formula; symmetry; case; functional; result
C49-TiSi2/zinc telluride (110) interface; -; -; DFT-r2SCAN; interfacial energy per unit area (γ_int) 0.95 J/m²
monoclinic Cl2 Cs1; C2/m; -; AFQMC; cohesive energy (E_coh) 2.681 eV atom⁻¹
Dy(OH)2Cl; P21/m; -; r2SCAN+rVV10; splitting of the top two valence bands 0.08 eV
monoclinic Hf1 Na3 Nb1 O12 Si3; Cc; -; DFT-r2SCAN; formation energy from the elements -2.93 eV atom⁻¹
orthorhombic Ba2 Hf1 Se5 Zn1; Cmc2_1; -; r2SCAN+rVV10; band center ε_4p − E_VBM of occupied Se states -2.00 eV
rhombohedral Cd1 Hg1 Te2; R3m; temperature: 300, bands: hse06, doping: 20; Boltzmann transport at a constant relaxation time (r2SCAN's bands fitted to HSE06's, with spin-orbit coupling); "doping-optimized n-type power factor at 300 K for a 10 fs scattering time 0.6 μW/(cm K²); maximum n-type power factor along the best axis at 300 K (τ = 10 fs) 0.7 μW/(cm K²); best-to-worst-axis S²σ ratio at 300 K, at the electron concentration that maximises the best-axis S²σ 1.2; Seebeck coefficient at 300 K and a hole concentration of 10²⁰ cm⁻³ in the constant relaxation time approximation 94 uV/K; hole m*_cond at p = 10²⁰ cm⁻³ and 300 K 0.53 mₑ; p-type Fermi surface complexity factor Nv*K* at 10²⁰ cm⁻³ and 300 K 1.6"
ScZn3P3; P63/mmc; -; r2SCAN shifted to the HSE06 gap; "calculated onset–gap separation (E_onset − E_gap) 0.70 eV; E_onset (direct absorption, α = 10/μm) 2.13 eV; coefficient of direct absorption for 589 nm light 9.0 per μm; ideal PCE at 0.5 μm absorber thickness (direct transitions only) 13.0 %"
rhombohedral Ag2 Cr3 S8 Ta1; R-3m; UUD spin structure; DFT-r2SCAN; "largest local spin magnetic moment μ_spin 2.806 μB; total energy with respect to the solution started from parallel spins 47.09 meV per Cr atom"
ScIrGa2; Cmcm; -; DFT-r2SCAN; "elastic stiffness constant C11 219 GPa; elastic stiffness constant C12 98.2 GPa; elastic stiffness constant C13 127 GPa; elastic stiffness constant C22 216 GPa; elastic stiffness constant C23 97.9 GPa; elastic stiffness constant C33 133 GPa"
orthorhombic Sb1 Sc6 Se4; Cmcm; -; DFT-r2SCAN; "energy above hull (E_hull) 43 meV per atom; cohesive energy (E_coh) 4.88 eV atom⁻¹; mass density 4.99 g/cm3; SOC-corrected formation energy -1.535 eV atom⁻¹"
tetragonal At2 Fr2 O1 Rb2; I4/mmm; -; r2SCAN+rVV10; "main component Vzz of the EFG tensor at Fr -23.2 ×10²¹ V/m²; EFG asymmetry parameter η at the Fr site 0.00; main component Vzz of the EFG tensor at Rb -14.4 ×10²¹ V/m²; EFG asymmetry parameter η at the Rb site 0.20; Rb quadrupolar coupling constant CQ (absolute value) 46.5 MHz; frequency of the uppermost Rb NQR line 23.4 MHz"
CaNi3In2; P6/mmm; -; DFT-r2SCAN; incompressibility 98 GPa